DFT results

Ti$_4$C$_2$SeS (P$\bar{6}$m2, no. 187)
functional: r2SCAN
ε$_2$^inter(0.5 eV): 58
ε$_2$^inter(0.75 eV): 47
ε$_2$^inter(1 eV): 38
ε$_2$^inter(1.25 eV): 28
ε$_2$^inter(1.5 eV): 17
ε$_2$^inter(2 eV): 13

MgAl$_2$ (P6$_3$/mmc, no. 194)
functional: r2SCAN
ε$_2$^inter(0.5 eV): 214
ε$_2$^inter(0.75 eV): 150
ε$_2$^inter(1 eV): 95
ε$_2$^inter(1.25 eV): 68
ε$_2$^inter(1.5 eV): 42
ε$_2$^inter(2 eV): 22

SrNi$_3$Zn$_2$ (P6/mmm, no. 191)
functional: r2SCAN
ε$_2$^inter(0.5 eV): 30
ε$_2$^inter(0.75 eV): 37
ε$_2$^inter(1 eV): 33
ε$_2$^inter(1.25 eV): 37
ε$_2$^inter(1.5 eV): 24
ε$_2$^inter(2 eV): 12

Mg$_3$Rh$_3$Si$_8$ (F$\bar{4}$3m, no. 216)
functional: r2SCAN
ε$_2$^inter(0.5 eV): 40
ε$_2$^inter(0.75 eV): 13
ε$_2$^inter(1 eV): 16
ε$_2$^inter(1.25 eV): 22
ε$_2$^inter(1.5 eV): 29
ε$_2$^inter(2 eV): 20

Au$_3$Cd$_5$ (I4/mcm, no. 140)
functional: r2SCAN
ε$_2$^inter(0.5 eV): 98
ε$_2$^inter(0.75 eV): 83
ε$_2$^inter(1 eV): 73
ε$_2$^inter(1.25 eV): 80
ε$_2$^inter(1.5 eV): 51
ε$_2$^inter(2 eV): 21

BaNi$_2$Sn$_2$ (P4/nmm, no. 129)
functional: r2SCAN
ε$_2$^inter(3 eV): 6.9
ε$_2$^inter(5 eV): 6.0

LaMgAuSn (F$\bar{4}$3m, no. 216)
functional: r2SCAN
ε$_2$^inter(0.5 eV): 140
ε$_2$^inter(0.75 eV): 46
ε$_2$^inter(1 eV): 44
ε$_2$^inter(1.25 eV): 39
ε$_2$^inter(1.5 eV): 20
ε$_2$^inter(2 eV): 21

NbTcSi (P-62m)
functional: r2SCAN
ε$_2$^inter(0.5 eV): 55
ε$_2$^inter(0.75 eV): 43
ε$_2$^inter(1 eV): 31
ε$_2$^inter(1.25 eV): 19
ε$_2$^inter(1.5 eV): 17
ε$_2$^inter(2 eV): 32